Compound & Space group & Functional & Remark & Result \\
\hline
Cr2NiRh6 & C2/m & r²SCAN + SOC & - & magnetic anisotropy constant 0.84 MJ/m³; magnetic anisotropy energy 0.21 meV per magnetic atom; spin magnetisation 0.19 T \\
NiMn3O8 & R-3m & r²SCAN + SOC & - & magnetic anisotropy constant -0.27 MJ/m³; magnetic anisotropy energy -0.071 meV per magnetic atom \\
MnPt6Cu & Fm-3m & r²SCAN + SOC & - & magnetic anisotropy constant -1.30 MJ/m³; magnetic anisotropy energy -0.96 meV per magnetic atom \\
La2MgMnO6 & R-3 & r²SCAN + SOC & - & magnetic anisotropy constant 0.035 MJ/m³; magnetic anisotropy energy 0.025 meV per magnetic atom \\
RaLa2MnS5 & I4/mcm & r²SCAN + SOC & - & magnetic anisotropy constant 0.071 MJ/m³; magnetic anisotropy energy 0.098 meV per magnetic atom \\
MoCrPt6 & P4/mmm & r²SCAN + SOC & - & magnetic anisotropy constant -2.37 MJ/m³; magnetic anisotropy energy -1.8 meV per magnetic atom; spin magnetisation 0.45 T \\
TiTa2Fe8Al & P3m1 & r²SCAN + SOC & - & magnetic anisotropy constant -0.85 MJ/m³; magnetic anisotropy energy -0.10 meV per magnetic atom; spin magnetisation 1.12 T \\
Nb4FeC2 & Cmcm & r²SCAN + SOC & - & magnetic anisotropy constant 0.37 MJ/m³; magnetic anisotropy energy 0.22 meV per magnetic atom; magnetic anisotropy field 4.4 T; magnetic hardness parameter 3.24; bound on the energy product 9 kJ/m³; spin magnetisation 0.21 T \\
Rh2CrGe & I4/mmm & r²SCAN + SOC & - & magnetic anisotropy constant -2.78 MJ/m³; magnetic anisotropy energy -0.94 meV per magnetic atom \\
V4Ru5Si & P4/mmm & r²SCAN + SOC & - & magnetic anisotropy constant 0.12 MJ/m³; magnetic anisotropy energy 0.026 meV per magnetic atom; magnetic anisotropy field 1.1 T; magnetic hardness parameter 1.41; bound on the energy product 16 kJ/m³; spin magnetisation 0.28 T \\
Fr2CrF5 & P4/mmm & r²SCAN + SOC & - & magnetic anisotropy constant -0.020 MJ/m³ \\
Fe3Ni12Rh & P4/mmm & r²SCAN + SOC & - & magnetic anisotropy constant -1.11 MJ/m³; magnetic anisotropy energy -0.081 meV per magnetic atom; spin magnetisation 1.26 T \\
V7Ni6 & R-3m & r²SCAN + SOC & - & magnetic anisotropy constant 0.25 MJ/m³; magnetic anisotropy energy 0.061 meV per magnetic atom \\
Na2MgMnO4 & P2/m & r²SCAN + SOC & - & magnetic anisotropy constant 0.099 MJ/m³; magnetic anisotropy energy 0.050 meV per magnetic atom \\
Fr3Ir2O6 & R-3 & r²SCAN + SOC & may be wrong, to judge by measurements & magnetic anisotropy constant -58.3 MJ/m³; magnetic anisotropy energy -42 meV per magnetic atom \\
Ta2FeCoRh2Zn2 & P-4m2 & r²SCAN + SOC & - & magnetic anisotropy constant -1.28 MJ/m³; magnetic anisotropy energy -0.44 meV per magnetic atom \\
Y2CrZnAs2O2 & P-4m2 & r²SCAN + SOC & - & magnetic anisotropy constant -0.26 MJ/m³; magnetic anisotropy energy -0.23 meV per magnetic atom; spin magnetisation 0.34 T \\
La3BeCrS7 & P63 & r²SCAN + SOC & - & magnetic anisotropy constant -0.040 MJ/m³; magnetic anisotropy energy -0.067 meV per magnetic atom \\
V4MoMn & P4/mmm & r²SCAN + SOC & - & magnetic anisotropy constant -0.15 MJ/m³ \\
Fe12Ge3As2 & R32 & r²SCAN + SOC & - & magnetic anisotropy constant -0.81 MJ/m³; magnetic anisotropy energy -0.093 meV per magnetic atom; spin magnetisation 1.71 T \\
MnInGaS4 & R3m & r²SCAN + SOC & - & magnetic anisotropy constant 0.068 MJ/m³; magnetic anisotropy energy 0.064 meV per magnetic atom \\
Sr4MnSn3O12 & Im-3m & r²SCAN + SOC & - & magnetic anisotropy constant 0.0004 MJ/m³; magnetic anisotropy energy 0.0007 meV per magnetic atom \\
Mn2AuGe2 & Pmma & r²SCAN + SOC & - & magnetic anisotropy constant 0.66 MJ/m³; magnetic anisotropy energy 0.17 meV per magnetic atom; magnetic anisotropy field 3.8 T; magnetic hardness parameter 2.05; bound on the energy product 39 kJ/m³; spin magnetisation 0.44 T \\
Fe2NiP & I-4 & r²SCAN + SOC & - & magnetic anisotropy constant 0.22 MJ/m³; magnetic anisotropy field 0.44 T; magnetic hardness parameter 0.42; bound on the energy product 288 kJ/m³; spin magnetisation 1.26 T \\
Li2CrV(PO4)2(OH)2 & P-1 & r²SCAN + SOC & - & magnetic anisotropy constant 0.033 MJ/m³; magnetic anisotropy energy 0.018 meV per magnetic atom; spin magnetisation 0.34 T \\
RbMnSb & P4/nmm & r²SCAN + SOC & - & magnetic anisotropy constant 0.74 MJ/m³; magnetic anisotropy energy 0.43 meV per magnetic atom \\